compound	space group	method	remark	result	experiment
monoclinic Ba2Cu	C2/m	r²SCAN+rVV10	metallic, and in good metals electrons carry most of the heat	Debye temperature 110 K; minimum lattice thermal conductivity 0.20 W/(m K)	-
B2 CsBr	-	r²SCANh	-	Debye temperature 141 K	Debye temperature = 118 K (CsCl type, 298 K, diffraction, X-ray Debye-Waller factors)